DFT results

## bismuth iron oxide (Bi3FeO6) (space group Cmc21, no. 36)
r²SCAN+U results
unit cell volume: 617.2 Å³
number of formula units Z: 4

## magnesium thioaluminate (space group P-42m, no. 111)
PET-MAD-S 1.6+D3(BJ) (machine-learned potential) results
unit cell volume (Z = 1): 150.1 Å³

## ordered K0.5Na0.5InSi (space group P4mm, no. 99)
HSE06 results
cell volume V: 160.7 Å³
number of atoms in the cell: 6

## Ga4P3Sb (space group Amm2)
LAK results
volume of the conventional unit cell: 372.2 Å³
number of formula units Z: 2
volume per atom: 23.26 Å³

## AuNi intermetallic (space group Pm-3m, no. 221)
HSE06 results
conventional cell volume (2 atoms): 27.88 Å³

## cesium dichlorobromide (space group R-3m, no. 166)
PBEsol results
unit cell volume (hexagonal axes): 385.0 Å³
number of formula units Z: 3
volume per atom: 32.08 Å³

## wurtzite-derived zinc antimony nitride
HSE06+D3 results
unit cell volume: 301.7 Å³
number of atoms in the cell: 24

## Cs2SrSn2SeS3 (space group Cm, no. 8)
HSE06 results
cell volume V: 606.1 Å³
number of atoms in the cell: 18

## Na8InHg3Pb4 intermetallic (space group P-6m2, no. 187)
PBE results
unit cell volume: 487.5 Å³
number of atoms in the cell: 16

## Zr3Au2In intermetallic (space group P4/mmm, no. 123)
LDA results
volume of the conventional unit cell (Z = 1): 115.1 Å³

## NpAl3 intermetallic (space group Pm-3m, no. 221)
r2SCAN results
remark: not the ground state
volume of the unit cell: 76.27 Å³
number of formula units Z: 1

## Sr2Sn2Bi intermetallic (space group Cmmm, no. 65)
PET-OMAD-S (machine-learned potential) results
unit cell volume (Z = 2): 324.9 Å³

## ZrCu4Al8 intermetallic (space group I4/mmm, no. 139)
r2SCAN results
unit cell volume (26 atoms): 386.4 Å³
volume per atom: 14.86 Å³

## sodium palladium copper hydride (Na2PdCuH6) (space group Fm-3m, no. 225)
r2SCAN results
unit-cell volume: 352.4 Å³
number of formula units Z: 4
volume per atom: 8.810 Å³

## CaLaGdCu6 intermetallic (space group P6/mmm, no. 191)
PBEsol+U results
unit cell volume (Z = 2): 338.3 Å³

## rubidium cadmium iridium bromide (RbCdIrBr6) (space group P312, no. 149)
HISS results
cell volume V: 313.2 Å³
number of atoms in the cell: 9